DFT results

When NpBi2Cs3Se6 (space group No. 12) is calculated with r2SCAN+rVV10, the absolute value of the spin moment μ_S at the Np site (SOC included) is 3.60 μB. We ran r2SCAN+rVV10 on a-B75Si25 (ρ = 2.494 g/cm³) (remark: a learned potential made the glass; this method failed its lab check; its conductivities tend to be low) and found that its 100 K thermal conductivity by the Allen-Feldman (AF) method is 0.433 W/m·K, its 150 K thermal conductivity by the Allen-Feldman (AF) method is 0.672 W/m·K, its 200 K thermal conductivity by the Allen-Feldman (AF) method is 0.839 W/m·K, its 250 K thermal conductivity by the Allen-Feldman (AF) method is 0.952 W/m·K, its 400 K thermal conductivity by the Allen-Feldman (AF) method is 1.12 W/m·K and its 500 K thermal conductivity by the Allen-Feldman (AF) method is 1.18 W/m·K. We ran r2SCAN+rVV10 on TiSF (space group No. 59) and found that its ρ is 3.37 g/cm³, its signed distance to the hull of all other phases (positive above) is 111 meV per atom and its E_coh per atom is 5.41 eV/atom. We ran r²SCAN on Au6Cu5Sc (space group No. 65) and found that its density of states at the Fermi level with spin-orbit coupling is 0.38 per eV per atom.